Calculations on orthorhombic La₂OTe₂ (Ibam) with r2SCAN yield a unit-cell volume (20 atoms) of 570.0 Å³ and a volume per atom of 28.50 Å³.
Calculations on orthorhombic Hf₃CTe (Cmcm) with r2SCAN yield a cell volume V of 362.2 Å³ and a number of atoms in the cell of 20.
With PET-OMat-S (machine-learned potential), we obtain for orthorhombic Cu₃Au₃Sn₂ (Amm2) a unit cell volume (Z = 2) of 280.2 Å³.
With r2SCAN, we obtain for CaVO3 (Imma) a conventional cell volume (Z = 4) of 213.6 Å³ and a volume per atom of 10.68 Å³.